{"compound": "cubic PtZr", "space_group": "Pm-3m, no. 221", "method": "r²SCAN", "total magnetic moment [μB per formula unit]": 0.00}
{"compound": "tetragonal Ag7Al8InS16", "space_group": "I-4, no. 82", "method": "r²SCAN", "net magnetic moment [μB/formula unit]": 0.00}
{"compound": "tetragonal CaGe3Sr4", "space_group": "I4/mcm, no. 140", "method": "r²SCAN", "magnetic moment [μB per formula unit]": 0.00}
{"compound": "monoclinic CrF2", "space_group": "P2_1/c, no. 14", "method": "PBEsol", "remark": "in its own antiferromagnetic order", "magnetic moment per formula unit [μB]": 0.00}
{"compound": "cubic CsF3O3Sn2", "space_group": "F-43m, no. 216", "method": "HSE06", "net magnetic moment per formula unit [μB]": 0.00}
{"compound": "Ba2NiF6", "space_group": "P-3m1", "method": "DD-PBE0", "remark": "other calculations of this phase find no net moment", "magnetic moment [μB per formula unit]": 2.00}
{"compound": "Mn3GaAl2", "space_group": "Cmmm", "method": "r²SCAN", "net magnetic moment [μB/formula unit]": 0.00}
{"compound": "tetragonal GeS4Si", "space_group": "I-4, no. 82", "method": "HSE06", "net moment per formula unit [μB]": 0.00}
{"compound": "trigonal C3Nb3Y", "space_group": "P-31m, no. 162", "method": "r²SCAN", "total spin moment [μB/formula unit]": 0.00}
{"compound": "tetragonal BeNi4Si", "space_group": "P4/mmm, no. 123", "method": "r²SCAN", "total spin moment per formula unit [μB]": 0.00}
{"compound": "tetragonal MoN9", "space_group": "I4/m, no. 87", "method": "r²SCAN", "total magnetic moment per formula unit [μB]": 0.00}
{"compound": "trigonal AlCo", "space_group": "P3m1, no. 156", "method": "PBE", "remark": "another spin order may be lower", "net moment [μB/formula unit]": 1.25}
{"compound": "monoclinic Ag2CdSSnTe3", "space_group": "Cm, no. 8", "method": "HSE06", "total magnetic moment [μB per formula unit]": 0.00}
{"compound": "rhombohedral As2LiNaTe4", "space_group": "R-3m, no. 166", "method": "r2SCAN+rVV10", "magnetic moment [μB per formula unit]": 0.00}
{"compound": "cubic AgCr4Te8Zn", "space_group": "F-43m, no. 216", "method": "MS0", "remark": "another spin order may be lower", "magnetic moment per formula unit [μB]": 11.59}
{"compound": "orthorhombic MoS8TiV2", "space_group": "Pmm2, no. 25", "method": "HSE06+D3(BJ)", "remark": "another spin order may be lower", "net moment [μB/formula unit]": 1.82}
{"compound": "orthorhombic I6LiPdRh", "space_group": "Fdd2, no. 43", "method": "r2SCAN+rVV10", "net moment per formula unit [μB]": 0.00}
{"compound": "tetragonal BeGeN4SiZn", "space_group": "I-4, no. 82", "method": "r²SCAN", "net magnetic moment [μB per formula unit]": 0.00}
{"compound": "monoclinic Br3Cd4Cl5", "space_group": "Pm, no. 6", "method": "HSEsol", "total spin moment [μB/formula unit]": 0.00}
{"compound": "SiO2", "space_group": "C2/m", "method": "r2SCAN+rVV10", "net moment per formula unit [μB]": 0.00}
{"compound": "tetragonal Br4Rb2V", "space_group": "I4/mmm, no. 139", "method": "r2SCAN+U+rVV10", "total magnetic moment [μB/formula unit]": 0.00}
{"compound": "orthorhombic Br6KO2W2", "space_group": "Immm, no. 71", "method": "r2SCAN+U+rVV10", "total spin moment per formula unit [μB]": 0.00}
{"compound": "FeNi4", "space_group": "I4/m", "method": "PBEsol", "total magnetic moment [μB/formula unit]": 5.06}
{"compound": "tetragonal Al2Co3Ti", "space_group": "P4/mmm, no. 123", "method": "LDA", "magnetic moment [μB/formula unit]": 0.23}